Calculations on V2CoIr9 (space group P4/mmm) with DFT (r2SCAN) yield a mean net atomic charge of V from Bader analysis of 1.41 e, a mean net atomic charge of Co from Bader analysis of 0.63 e and a mean net atomic charge of Ir from Bader analysis of -0.38 e.